DFT results

[LDA] GeP2 (Pa-3): cell volume V = 204.6 Å³, number of atoms in the cell = 12, volume per atom = 17.05 Å³